Calculated properties

Crystal, Symmetry, Functional, Remark, Unit cell volume [Å³], Number of atoms in the cell
Fe2Ir5Ni2, No. 12, r2SCAN, not the ground state, 236.8, 18